CdZnTe$_2$ in P$\bar{4}$m2 by PBE → unit cell volume 131.2 Å³, number of formula units Z 1
Ta$_5$Pt$_3$Si$_8$ in Pm by PBEsol → unit-cell volume (16 atoms) 238.5 Å³, volume per atom 14.91 Å³
zinc-blende GaP in F-43m by r2SCAN → volume of the conventional unit cell 164.4 Å³, number of atoms in the cell 8
LiBe$_{15}$C$_8$ in F$\bar{4}$3m by r2SCAN → unit cell volume 655.7 Å³, number of atoms in the cell 96
K$_2$NaAs in P6$_3$/mmc by r2SCAN → unit cell volume (8 atoms) 257.3 Å³, volume per atom 32.16 Å³
ScPdAuAg in I$\bar{4}$m2 by r2SCAN → cell volume V 135.9 Å³, number of formula units Z 2
ScAu$_5$ in P$\bar{6}$2m by revTPSS → unit cell volume 104.5 Å³, number of atoms in the cell 6
AuTeI in P2$_1$/c by r²SCAN+D3(BJ) → unit cell volume (12 atoms) 395.9 Å³